r2SCAN+U run on cubic FeKRb2F6 (remark: the magnetic order is undecided) finished: net magnetisation = 5.0 μB per formula unit
r²SCAN run on FeZrPo [F-43m] finished: total spin moment per formula unit = 0.00 μB